Computed values

AgIrCa4 (space group C2/c, monoclinic) by r2SCAN meta-GGA → Ca 3d PDOS at EF (states/eV/Ca atom) 0.39, Ir 5d PDOS at EF (states/eV/Ir atom) 0.18, Ag 4d PDOS at EF (states/eV/Ag atom) 0.022
perovskite NiLiH3 by r2SCAN meta-GGA → main component Vzz of the EFG tensor at Li 0.00 ×10²¹ V/m², main component Vzz of the EFG tensor at Ni 0.00 ×10²¹ V/m², main component Vzz of the EFG tensor at H 1.28 ×10²¹ V/m², quadrupole asymmetry parameter for hydrogen 0.00, size of the H NMR quadrupolar coupling CQ 0.088 MHz, highest pure quadrupole resonance frequency of hydrogen 0.066 MHz